With rVV10, we obtain for orthorhombic K₃SbS₄ a volume of the unit cell of 916.8 Å³ and a number of formula units Z of 4.
With DFT (PBEsol), we obtain for ZnYInGeN₄ [C2, monoclinic] a volume of the conventional unit cell (Z = 2) of 222.0 Å³.
Calculations on CuSb₂PtO₆ [R3, rhombohedral] with DFT (PBEsol) yield a volume of the unit cell (hexagonal axes, Z = 3) of 380.2 Å³.
With hybrid DFT (HSE06), we obtain for Li₄P₂Se₆ [P3̄1m, trigonal] a volume of the unit cell (Z = 1) of 244.6 Å³ and a volume per atom of 20.38 Å³.
Calculations on LaAuSn [P6₃mc, hexagonal] with DFT (r2SCAN) yield a unit cell volume of 158.3 Å³, a number of atoms in the cell of 6 and a volume per atom of 26.39 Å³.
With DFT (r2SCAN), we obtain for Sr₂HfSe₄ [P2₁/m, monoclinic] a unit cell volume of 433.0 Å³ and a number of atoms in the cell of 14.
Calculations on BaPbScNbO₆ [R3, rhombohedral] with hybrid DFT (HSE06) (remark: doubtful) yield a unit cell volume (hexagonal axes) of 412.6 Å³ and a number of atoms in the cell of 30.
With DFT (r2SCAN), we obtain for Co₂Pd₂Ni₃ [Imm2, orthorhombic] a conventional cell volume (14 atoms) of 168.1 Å³.